Calculated properties

Ag2Se2SnTe [Cmc2_1]
functional: HSE06+D3
M_tot per f.u.: 0.00 μB